First-principles data

At the r2SCAN+U level, Li3Mn2Cl8 (C2/m) shows a resistivity times mean free path along worst axis of 134 ×10⁻¹⁶ Ω m² and a spin polarisation of current of 100 %.
At the PBEsol level, Ti4PtZn (P4/mmm) shows a bulk modulus of 144 GPa.
According to r2SCAN, AgInSnS4 (Imma) (300 K) has a lattice thermal conductivity (a) of 2.3 W/(m K), a lattice thermal conductivity (b) of 1.9 W/(m K) and a lattice thermal conductivity (c) of 2.5 W/(m K).
At the r2SCAN+U level, CoSiF6 (R-3) shows an energy above hull of 0.0 meV/atom and a density of 3.75 g/cm³.
According to r2SCAN + spin-orbit coupling, Sr6Cu(CN2)2N3 (P21/c) (remark: The undoped crystal's own electrons and holes change the coefficient by 10 μV/K or more up to 10¹⁸ per cm³ at 900 K, and the second set's often at heavier doping and lower temperature too. Those values hang on the gap, and on giving electrons and holes the same relaxation time. r2SCAN usually makes a gap too narrow. HSE06 gives these bands a gap of 2.31 eV; The holes are so heavy that they may hop rather than move in bands, which the calculation assumes) has a undoped conductivity over relaxation time (900 K) of 0.0014 ×10¹⁸ per Ω m s.
At the HSE06+D3 level, PbPo (Fm-3m) shows a theoretical least direct gap of 0.51 eV, a theoretical band gap with spin-orbit coupling of 0.00 eV, a density of 10.05 g/cm³ and an energy above competing phases of -125 meV/atom. As measured, it has a density of 9.6 g/cm³ (halite).
At the r2SCAN level, ScZr12Al3 (P4/mmm) shows an elastic constant (C11) of 138 GPa, an elastic constant (C12) of 74.6 GPa, an elastic constant (C13) of 73.9 GPa, an elastic constant (C33) of 139 GPa, an elastic constant (C44) of 65.5 GPa and an elastic constant (C66) of 65.4 GPa.
According to r2SCAN, TbPtSb (F-43m) (at 300 K) has a frequency below which heat is carried in 100 nm grains (50%) of 70 cm-1 and a frequency below which heat is carried in 100 nm grains (90%) of 147 cm-1.
According to r2SCAN+rVV10, the (110) surface of Cs4TeO5 (I4) has a surface energy of 0.34 J/m2.
According to r2SCAN, ZrNiAuAl (P-6m2) has a field gradient Vzz (Ni) of 1.54 ×10²¹ V/m², a field gradient's asymmetry (Ni) of 0.00, a quadrupole coupling size (Ni) of 6.02 MHz, a highest NQR line (Ni) of 3.01 MHz, a field gradient Vzz (Al) of 3.91 ×10²¹ V/m² and a field gradient's asymmetry (Al) of 0.00.
According to r2SCAN+U, CaAg3Fe4O12 (Im-3) has a formation energy of -1.27 eV/atom.
According to r2SCAN, the (110) surface of RuB4 (Pmmn) has a work function of 5.36 eV.
According to r2SCAN + spin-orbit coupling, n-type carriers in monoclinic InTaO4 has a highest power factor over relaxation time (300 K) of 9.3 ×10¹⁰ W/(m K² s), a highest power factor over relaxation time (600 K) of 30 ×10¹⁰ W/(m K² s) and a highest power factor over relaxation time (900 K) of 49 ×10¹⁰ W/(m K² s).
At the r2SCAN level, PbYCuSe3 (Cmcm) shows a mean Bader basin volume (Pb) of 24.9 Å³, a mean Bader basin volume (Y) of 14.9 Å³, a mean Bader basin volume (Cu) of 14.3 Å³ and a mean Bader basin volume (Se) of 30.6 Å³.
At the LDA level, V_Zn (q = 0) (site 2 of 3) in Mg3Zn3S4Se2 (Cm) (36 atoms per supercell, pure elements as reference) (remark: doubtful: it includes the strain energy of another functional's geometry) shows a formation energy of 3.94 eV.
According to PBEsol, Y3Ru2In (P4/mmm) has a volume of 21.2 Å³/atom.
At the r2SCAN+rVV10 level, AgPS4 (P-1) shows a formation energy of -0.11 eV/atom.
According to r2SCAN, Dy2Cu12Ga5 (R-3m) (remark: 4f levels left out) has a theoretical band gap of 0.00 eV.
At the r2SCAN level, LaRuGa2 (P21/m) shows a states at the Fermi level of 0.40 per eV per atom.
According to r2SCAN, the (001) surface of alpha-Mg2C3 has a surface energy of 1.15 J/m2.
At the r2SCAN+rVV10 level, SrPbO3 (Pnma) shows a shear modulus of 36 GPa and a Young's modulus of 97 GPa.
At the r2SCAN+rVV10 shifted to the HSE06 gap level, Rb2MgIBr3 (Immm) shows an onset of direct absorption at 1 per μm of 4.85 eV, a theoretical onset above band gap of 0.39 eV, an onset of direct absorption at 10 per μm of 5.75 eV, a direct absorption at 589 nm of 0.00 per μm and an efficiency of an ideal solar cell 0.5 μm thick by direct absorption of 0.0 %.
According to PET-OMat-S (machine-learned potential), Ga2Al2NSb3 (Cm) has a lowest optical phonon at the zone centre (negative if imaginary) of -108.1 cm⁻¹.
According to HSE06, Y_Ca in zircon-type CaCrO4 (remark: further charges may be stable) has a transition level above valence band (+1/0) of 2.90 eV and a transition level below conduction band (+1/0) of 0.80 eV.
According to r2SCAN+rVV10, Pr4BiPdSe3 (Amm2) (remark: 4f moments left out) has a net magnetic moment of 0.00 μB/atom.
At the r2SCAN+rVV10 level, the hexagonal Ti2AlC(0001)/tetragonal Ag2ZnSnS4(103) interface (remark: this method failed a lab check: work of separation) shows a work of separation of 3.72 J/m².
According to r2SCAN+rVV10, Ag24OsP7Te32 (P1) has a net magnetic moment of 0.05 μB/atom.
According to r2SCAN, Ni8Si2As (C2/m) has a permittivity at 633 nm (ε1) of -3.5 and a permittivity at 633 nm (ε2) of 17.
According to r2SCAN, Nb2Co3Ga (P6_3/mmc) has an elastic constant (C11) of 328 GPa, an elastic constant (C12) of 137 GPa, an elastic constant (C13) of 117 GPa, an elastic constant (C33) of 300 GPa and an elastic constant (C44) of 62.8 GPa.
According to r2SCAN, Ca2CuF8 (C2/m) (+3% biaxial strain in the (010) plane) has a volume of 13.5 Å³/atom.
According to r2SCAN+rVV10, Tl4OsO5 (I4) has an electron mass (in the ab plane) of 1.1 m_e and an electron mass (along c) of 2.0 m_e.
According to r2SCAN+rVV10, BaTe2F10 (C2/c) has a hole mass (at 27° from the normal to the ab plane) of 1.5 m_e, a hole mass (along b) of 6.0 m_e and a hole mass (at 3° from [10−1]) of 19 m_e.